First-principles data

With GGA-PBEsol, we obtain for MnFePtNi5 [P4/mmm, No. 123] a unit cell volume of 91.81 Å³ and a number of atoms in the cell of 8.
With optB88-vdW, we obtain for Ti2CrCoAs2 [P21/m, No. 11] a unit cell volume (12 atoms) of 167.6 Å³.
Calculations on Hf2AlC [R-3m, No. 166] with r²SCAN+rVV10 yield a unit cell volume (hexagonal axes, Z = 3) of 197.0 Å³ and a volume per atom of 16.41 Å³.
Calculations on CdHg2ZnS4 [I-42m, No. 121] with r²SCAN yield a unit cell volume of 385.0 Å³, a number of formula units Z of 2 and a volume per atom of 24.06 Å³.